DFT results

Q: What does DFT-LDA give for PSN (C2/m, No. 12) (remark: doubtful: it includes the strain energy of another functional's geometry)?
A: The formation energy is -2.62 eV/atom.

Task: estimate the GGA-PBEsol result for Nb2Ni (I4/mcm, No. 140).
Answer: elastic constant C33 332.5 GPa, elastic constant C44 67.59 GPa, Drude plasma energy (mean over directions) 4.001 eV, Drude plasma energy (in the basal plane) 3.828 eV, Drude plasma energy (along c) 4.327 eV and resistivity times mean free path, ρλ (mean over directions) 8.452 10⁻¹⁶ Ω m²